Computed values

VCoB₃ (Cmcm, orthorhombic) was studied in r2SCAN meta-GGA, where its constant-volume heat capacity at 50 K equals 3.0 J/(mol K), its constant-volume heat capacity at 100 K equals 19.0 J/(mol K), its constant-volume heat capacity at 200 K equals 54.5 J/(mol K), its constant-volume heat capacity at 298 K equals 78.5 J/(mol K), its constant-volume heat capacity at 600 K equals 109.0 J/(mol K) and its constant-volume heat capacity at 1000 K equals 118.5 J/(mol K).

Within r2SCAN meta-GGA, AgZnGaS3 (Cm) is found to have a constant-volume heat capacity at 50 K of 44.4 J/(mol K), a constant-volume heat capacity at 100 K of 82.2 J/(mol K), a constant-volume heat capacity at 200 K of 122.4 J/(mol K), a constant-volume heat capacity at 298 K of 135.6 J/(mol K), a constant-volume heat capacity at 600 K of 145.8 J/(mol K) and a constant-volume heat capacity at 1000 K of 148.2 J/(mol K).

CuRhF₆ (R3̄, rhombohedral) was studied in r2SCAN meta-GGA, where its constant-volume heat capacity at 50 K equals 22.4 J/(mol K), its constant-volume heat capacity at 100 K equals 69.6 J/(mol K), its constant-volume heat capacity at 200 K equals 133.6 J/(mol K), its constant-volume heat capacity at 298 K equals 162.4 J/(mol K), its constant-volume heat capacity at 600 K equals 188.8 J/(mol K) and its constant-volume heat capacity at 1000 K equals 195.2 J/(mol K).

Within r2SCAN meta-GGA, B2 ScCd (Pm3̄m, cubic) is found to have a constant-volume heat capacity at 50 K of 20.8 J/(mol K), a constant-volume heat capacity at 100 K of 36.8 J/(mol K), a constant-volume heat capacity at 200 K of 45.8 J/(mol K), a constant-volume heat capacity at 298 K of 48.0 J/(mol K), a constant-volume heat capacity at 600 K of 49.4 J/(mol K) and a constant-volume heat capacity at 1000 K of 49.8 J/(mol K).